Calculated properties

PBEsol with spin–orbit coupling predicts that Ti3W in Cmcm has an electron–phonon coupling constant λ of 1.50, a share of the total EPC constant due to the three lowest-frequency phonon branches of 26 %, a superconducting transition temperature of 17 K, a Tc^aniso of 17 K, a superconducting transition temperature from the McMillan formula of 16 K and a Tc (Allen-Dynes) of 18 K.
r2SCAN gives La2YGa3Al2O12 in I41/acd an average volume per atom of 12 Å³ per atom.
r2SCAN gives Ca4IrO6 in R-3c a mean Bader charge on calcium atoms of 1.56 e, a mean Bader charge on iridium atoms of 1.58 e and a mean Bader charge on oxygen atoms of -1.30 e.
DD-RSH-CAM predicts that a Li-for-Mg substitution (Li_Mg) in ilmenite-type MgGeO₃ in R3̄, No. 148 (remark: further charges may be stable) has a (0/1-) charge transition level above the VBM of 2.35 eV and a (0/1-) charge transition level below the CBM of 5.33 eV.
WC predicts that Hf₄Ga₃Si₅ in Cm, No. 8 has a density of states within about 0.4 eV of the Fermi energy of 0.330 states/eV per atom.
r2SCAN predicts that Cu₉Ga₂Ge in P4/mmm, No. 123 has an ε2 at 0.5 eV excluding the intraband (Drude) term of 51, an ε2 at 0.75 eV excluding the intraband (Drude) term of 42, an ε2 at 1 eV excluding the intraband (Drude) term of 19, an ε2 at 1.25 eV excluding the intraband (Drude) term of 13, an ε2 at 1.5 eV excluding the intraband (Drude) term of 15 and an ε2 at 2 eV excluding the intraband (Drude) term of 9.3.
r²SCAN+rVV10 with HSE06 band edges predicts that monolayer Bi₂Te₂S stacked on monolayer In2Se3-down has a conduction band offset ΔEc (positive if lower in the bottom layer) of -0.955 eV.
r2SCAN predicts that Sc₆MnIn₂ in P6̄2m, No. 189 has a log-log slope of magnetic moment versus volume of 0.52 and a modulus of hydrostatic compression of 66.0 GPa.
r2SCAN predicts that trigonal BaSi2 in P-3m1 has a modulus of rigidity of 42 GPa and a modulus of elasticity of 100 GPa.
r2SCAN gives HfMnB₄ in P6/mmm, No. 191 a density of states at the Fermi level of 0.12 per eV per atom.
PBEsol predicts that a (1 1 0)-oriented surface of WMo₃ in Fm3̄m, No. 225 (8.9 Å film) has a surface energy γ of 3.3 J/m^2.
PBEsol predicts that AuNi₂IO₆ in R3, No. 146 (on the lattice of AgNi2IO6) has a density of states within about 0.2 eV of the Fermi energy of 0.630 states/eV per atom.